First-principles data

We ran r²SCAN+U shifted to the HSE06 gap on FeAuO₃ in #12 and found that its long-wavelength refractive index is 2.52, its optical permittivity ε_opt is 6.33, its RI at 589 nm is 2.75, its optical anisotropy Δn in the long-wavelength limit is 0.473, its birefringence Δn at 589 nm is 0.633 and its threshold energy for direct absorption of 1 per micrometer is 2.41 eV.
We ran r²SCAN shifted to the HSE06 gap on LiAg₄F₅ in #79 and found that its long-wavelength refractive index is 2.01, its optical permittivity ε_opt is 4.06, its RI at 589 nm is 2.18, its optical anisotropy Δn in the long-wavelength limit is 0.034, its birefringence Δn at 589 nm is 0.112 and its threshold energy for direct absorption of 1 per micrometer is 1.81 eV.
When Ca2[B3O3(OH)6](OH)·3H2O in P-1 is calculated with r²SCAN shifted to the HSE06 gap, the long-wavelength refractive index is 1.56, the optical permittivity ε_opt is 2.44, the RI at 589 nm is 1.57, the optical anisotropy Δn in the long-wavelength limit is 0.017, the birefringence Δn at 589 nm is 0.018 and the Abbe coefficient is 85.
When Rb₃Tl₃MgCl₈ in #166 is calculated with r²SCAN+rVV10 shifted to the HSE06 gap, the long-wavelength refractive index is 1.72, the optical permittivity ε_opt is 2.97, the RI at 589 nm is 1.76, the optical anisotropy Δn in the long-wavelength limit is 0.024, the birefringence Δn at 589 nm is 0.028 and the Abbe coefficient is 29.
We ran r²SCAN shifted to the HSE06 gap on Y₂MgIrO₆ in #146 and found that its long-wavelength refractive index is 2.27, its optical permittivity ε_opt is 5.14, its RI at 589 nm is 1.94, its optical anisotropy Δn in the long-wavelength limit is 0.233, its birefringence Δn at 589 nm is 1.242 and its threshold energy for direct absorption of 1 per micrometer is 1.57 eV.
We ran r²SCAN shifted to the HSE06 gap on Na₂RuH₂F₈ in #12 and found that its long-wavelength refractive index is 1.51, its optical permittivity ε_opt is 2.28, its RI at 589 nm is 1.53, its optical anisotropy Δn in the long-wavelength limit is 0.010, its birefringence Δn at 589 nm is 0.012 and its threshold energy for direct absorption of 1 per micrometer is 2.60 eV.
When Li₂SrTiS₄ in #121 is calculated with r²SCAN shifted to the HSE06 gap, the long-wavelength refractive index is 2.26, the optical permittivity ε_opt is 5.13, the RI at 589 nm is 2.41, the optical anisotropy Δn in the long-wavelength limit is 0.013, the birefringence Δn at 589 nm is 0.009 and the Abbe coefficient is 11.
We ran r²SCAN+rVV10 shifted to the HSE06 gap on SnAt₂ in #186 and found that its long-wavelength refractive index is 2.95, its optical permittivity ε_opt is 8.69, its RI at 589 nm is 3.53, its optical anisotropy Δn in the long-wavelength limit is 0.001, its birefringence Δn at 589 nm is 0.130 and its threshold energy for direct absorption of 1 per micrometer is 1.90 eV.
We ran r²SCAN+rVV10 shifted to the HSE06 gap on CaSnSiS₄ in #11 and found that its long-wavelength refractive index is 2.55, its optical permittivity ε_opt is 6.50, its RI at 589 nm is 2.73, its optical anisotropy Δn in the long-wavelength limit is 0.149, its birefringence Δn at 589 nm is 0.220 and its threshold energy for direct absorption of 1 per micrometer is 3.18 eV.
When RbNdSnBr6 in P312 is calculated with r²SCAN+rVV10 shifted to the HSE06 gap, the long-wavelength refractive index is 1.90, the optical permittivity ε_opt is 3.63, the RI at 589 nm is 1.98, the optical anisotropy Δn in the long-wavelength limit is 0.053, the birefringence Δn at 589 nm is 0.071 and the Abbe coefficient is 16.
When SrZnOTe in #36 is calculated with r²SCAN shifted to the HSE06 gap, the long-wavelength refractive index is 2.29, the optical permittivity ε_opt is 5.24, the RI at 589 nm is 2.43, the optical anisotropy Δn in the long-wavelength limit is 0.159, the birefringence Δn at 589 nm is 0.202 and the Abbe coefficient is 12.
When C₁₀H₁₀O₂S₂ in #15 is calculated with r²SCAN+rVV10 shifted to the HSE06 gap, the long-wavelength refractive index is 1.80, the optical permittivity ε_opt is 3.25, the RI at 589 nm is 1.84, the optical anisotropy Δn in the long-wavelength limit is 0.270, the birefringence Δn at 589 nm is 0.300 and the Abbe coefficient is 26.
We ran r²SCAN shifted to the HSE06 gap on orthorhombic langbeinite-type K₂Cd₂(SO₄)₃ and found that its long-wavelength refractive index is 1.61, its optical permittivity ε_opt is 2.59, its RI at 589 nm is 1.62, its optical anisotropy Δn in the long-wavelength limit is 0.002, its birefringence Δn at 589 nm is 0.002 and its Abbe coefficient is 72.
We ran r²SCAN+rVV10 shifted to the HSE06 gap on CaN2F2 in C2/m and found that its long-wavelength refractive index is 1.40, its optical permittivity ε_opt is 1.97, its RI at 589 nm is 1.41, its optical anisotropy Δn in the long-wavelength limit is 0.109, its birefringence Δn at 589 nm is 0.112 and its Abbe coefficient is 91.
We ran r²SCAN+rVV10 shifted to the HSE06 gap on FrRb4I5 in R-3m and found that its long-wavelength refractive index is 1.70, its optical permittivity ε_opt is 2.91, its RI at 589 nm is 1.74, its optical anisotropy Δn in the long-wavelength limit is 0.003, its birefringence Δn at 589 nm is 0.004 and its Abbe coefficient is 27.
We ran r²SCAN+rVV10 shifted to the HSE06 gap on C₂H₅KN₃O₃PS₂ in #2 and found that its long-wavelength refractive index is 1.76, its optical permittivity ε_opt is 3.11, its RI at 589 nm is 1.80, its optical anisotropy Δn in the long-wavelength limit is 0.111, its birefringence Δn at 589 nm is 0.115 and its Abbe coefficient is 32.
We ran r²SCAN shifted to the HSE06 gap on CaAgF₃ in #62 and found that its long-wavelength refractive index is 1.56, its optical permittivity ε_opt is 2.43, its RI at 589 nm is 1.57, its optical anisotropy Δn in the long-wavelength limit is 0.007, its birefringence Δn at 589 nm is 0.008 and its Abbe coefficient is 61.
We ran r²SCAN shifted to the HSE06 gap on K2RaF4 in I41/amd and found that its long-wavelength refractive index is 1.46, its optical permittivity ε_opt is 2.12, its RI at 589 nm is 1.46, its optical anisotropy Δn in the long-wavelength limit is 0.003, its birefringence Δn at 589 nm is 0.003 and its Abbe coefficient is 92.
We ran r²SCAN+rVV10 shifted to the HSE06 gap on Cs₂OsBrCl₅ in #107 and found that its long-wavelength refractive index is 1.94, its optical permittivity ε_opt is 3.77, its RI at 589 nm is 1.99, its optical anisotropy Δn in the long-wavelength limit is 0.064, its birefringence Δn at 589 nm is 0.365 and its threshold energy for direct absorption of 1 per micrometer is 1.66 eV.
When MgV₂O₄ in #1 is calculated with r²SCAN+U shifted to the HSE06 gap, the long-wavelength refractive index is 2.09, the optical permittivity ε_opt is 4.36, the RI at 589 nm is 2.19, the optical anisotropy Δn in the long-wavelength limit is 0.108, the birefringence Δn at 589 nm is 0.154 and the threshold energy for direct absorption of 1 per micrometer is 2.81 eV.
When TiP2S8 in P-4n2 is calculated with r²SCAN+rVV10 shifted to the HSE06 gap, the long-wavelength refractive index is 2.40, the optical permittivity ε_opt is 5.74, the RI at 589 nm is 2.61, the optical anisotropy Δn in the long-wavelength limit is 0.126, the birefringence Δn at 589 nm is 0.094 and the threshold energy for direct absorption of 1 per micrometer is 2.18 eV.
We ran r²SCAN shifted to the HSE06 gap on Ho₃CuGeS₇ in #173 and found that its long-wavelength refractive index is 2.60, its optical permittivity ε_opt is 6.76, its RI at 589 nm is 2.76, its optical anisotropy Δn in the long-wavelength limit is 0.043, its birefringence Δn at 589 nm is 0.062 and its Abbe coefficient is 13.
We ran r²SCAN+rVV10 shifted to the HSE06 gap on ordered KFeSe₀.₅S₁.₅ in #1 and found that its long-wavelength refractive index is 2.34, its optical permittivity ε_opt is 5.46, its RI at 589 nm is 2.63, its optical anisotropy Δn in the long-wavelength limit is 0.302, its birefringence Δn at 589 nm is 0.434 and its threshold energy for direct absorption of 1 per micrometer is 2.47 eV.
We ran r²SCAN+rVV10 shifted to the HSE06 gap on BaSr2PbS4 in Imma and found that its long-wavelength refractive index is 2.35, its optical permittivity ε_opt is 5.53, its RI at 589 nm is 2.50, its optical anisotropy Δn in the long-wavelength limit is 0.010, its birefringence Δn at 589 nm is 0.016 and its Abbe coefficient is 12.
We ran r²SCAN+U shifted to the HSE06 gap on La4Mn3TiO12 in P-1 and found that its long-wavelength refractive index is 2.45, its optical permittivity ε_opt is 5.98, its RI at 589 nm is 2.85, its optical anisotropy Δn in the long-wavelength limit is 0.206, its birefringence Δn at 589 nm is 1.045 and its threshold energy for direct absorption of 1 per micrometer is 1.71 eV.
We ran r²SCAN shifted to the HSE06 gap on RbTl₂Rh₃F₁₂ in #166 and found that its long-wavelength refractive index is 1.81, its optical permittivity ε_opt is 3.27, its RI at 589 nm is 1.87, its optical anisotropy Δn in the long-wavelength limit is 0.014, its birefringence Δn at 589 nm is 0.043 and its Abbe coefficient is 16.
When Rb₂Ti₃O₇ in #11 is calculated with r²SCAN shifted to the HSE06 gap, the long-wavelength refractive index is 2.01, the optical permittivity ε_opt is 4.03, the RI at 589 nm is 2.06, the optical anisotropy Δn in the long-wavelength limit is 0.081, the birefringence Δn at 589 nm is 0.084 and the Abbe coefficient is 26.
We ran r²SCAN+U shifted to the HSE06 gap on Cs₂RbWF₆ in #225 and found that its long-wavelength refractive index is 1.56, its optical permittivity ε_opt is 2.42, its RI at 589 nm is 1.57, its Abbe coefficient is 60, its threshold energy for direct absorption of 1 per micrometer is 5.42 eV and its calculated absorption threshold measured from the band-gap energy is 2.66 eV.
When BaGdZn₃GaO₇ in #186 is calculated with r²SCAN shifted to the HSE06 gap, the long-wavelength refractive index is 1.88, the optical permittivity ε_opt is 3.54, the RI at 589 nm is 1.92, the optical anisotropy Δn in the long-wavelength limit is 0.007, the birefringence Δn at 589 nm is 0.006 and the Abbe coefficient is 33.
When Cs₂KSnBr₆ in #87 is calculated with r²SCAN+rVV10 shifted to the HSE06 gap, the long-wavelength refractive index is 2.01, the optical permittivity ε_opt is 4.03, the RI at 589 nm is 1.89, the optical anisotropy Δn in the long-wavelength limit is 0.135, the birefringence Δn at 589 nm is 0.041 and the threshold energy for direct absorption of 1 per micrometer is 0.87 eV.
When LiBaNpO₅ in #15 is calculated with r²SCAN shifted to the HSE06 gap, the long-wavelength refractive index is 1.99, the optical permittivity ε_opt is 3.95, the RI at 589 nm is 2.06, the optical anisotropy Δn in the long-wavelength limit is 0.079, the birefringence Δn at 589 nm is 0.066 and the Abbe coefficient is 19.
We ran r²SCAN shifted to the HSE06 gap on ordered Rb₀.₅Li₀.₅NdMo₂O₈ in #15 and found that its long-wavelength refractive index is 2.03, its optical permittivity ε_opt is 4.14, its RI at 589 nm is 2.08, its optical anisotropy Δn in the long-wavelength limit is 0.037, its birefringence Δn at 589 nm is 0.040 and its Abbe coefficient is 29.